Simulation summary

With DFT-r2SCAN, we obtain for Ba3O9Ru2 in R-3c a phonon entropy at 50 K of 41 J/(mol K), a phonon entropy at 100 K of 118 J/(mol K), a phonon entropy at 200 K of 253 J/(mol K), a phonon entropy at 298 K of 360 J/(mol K), a phonon entropy at 600 K of 577 J/(mol K) and a phonon entropy at 1000 K of 749 J/(mol K).
With PBEsol+DMFT, we obtain for ZrNbSn in I4/mmm (+1% biaxial strain in the (110) plane) a γel of 4.416 mJ/(mol K²).